DFT results

isotropic Eliashberg theory in PBEsol run on CaTi4CN4 (R-3m) finished: isotropic Migdal–Eliashberg critical temperature = 3.1 K
isotropic Eliashberg theory in PBEsol run on CsCl-type LiPb finished: isotropic Migdal–Eliashberg critical temperature = 2.5 K
isotropic Eliashberg theory in PBEsol run on Zr2Sn (P4/nmm) finished: isotropic Migdal–Eliashberg critical temperature = 0.6 K
isotropic Eliashberg theory in PBEsol run on MoTc2Al (Fm-3m) finished: isotropic Migdal–Eliashberg critical temperature = 1.4 K
isotropic Eliashberg theory in PBEsol run on Ra2Pt (Fd-3m) finished: isotropic Migdal–Eliashberg critical temperature = 0.0 K
isotropic Eliashberg theory in PBEsol run on CaPtP (P6_3/mmc) finished: isotropic Migdal–Eliashberg critical temperature = 2.7 K
isotropic Eliashberg theory in PBEsol run on BaMg (Pm-3m) finished: isotropic Migdal–Eliashberg critical temperature = 0.0 K
isotropic Eliashberg theory in PBEsol run on Mo4SiP (P4/mcc) finished: isotropic Migdal–Eliashberg critical temperature = 3.8 K
isotropic Eliashberg theory in r2SCAN run on LiN2 (P63/mmc) finished: isotropic Migdal–Eliashberg critical temperature = 0.1 K
isotropic Eliashberg theory in PBEsol run on LiScAl6 (Fm-3m) finished: isotropic Migdal–Eliashberg critical temperature = 0.1 K
isotropic Eliashberg theory in PBEsol run on NaLi4 (R-3m) finished: isotropic Migdal–Eliashberg critical temperature = 0.0 K
isotropic Eliashberg theory in PBEsol run on Zr4BSe3 (R3m) finished: isotropic Migdal–Eliashberg critical temperature = 0.2 K
isotropic Eliashberg theory in PBEsol run on LaYRh6H2 (Fm-3m) finished: isotropic Migdal–Eliashberg critical temperature = 0.5 K
isotropic Eliashberg theory in PBEsol run on BaPtBiAs (Cmcm) finished: isotropic Migdal–Eliashberg critical temperature = 1.0 K
isotropic Eliashberg theory in PBEsol run on LiTa2Se4 (P-3m1) finished: isotropic Migdal–Eliashberg critical temperature = 2.4 K
isotropic Eliashberg theory in PBEsol run on FeB-type YNi (Pnma) finished: isotropic Migdal–Eliashberg critical temperature = 0.4 K